Calculated properties

La$_2$Rh$_3$PtAs$_4$ in P$\bar{4}$m2, no. 115 was studied in r2SCAN meta-GGA, where its energy above hull (E$_{hull}$) equals 34 meV per atom, its cohesive energy of the solid equals 5.18 eV atom⁻¹, its electronic DOS g(E$_F$) equals 0.57 per eV per atom, its γ$_{bare}$ equals 13.4 mJ/(mol K²), its density equals 9.52 g/cm^3 and its heat of formation with spin-orbit effects included equals -1.043 eV atom⁻¹.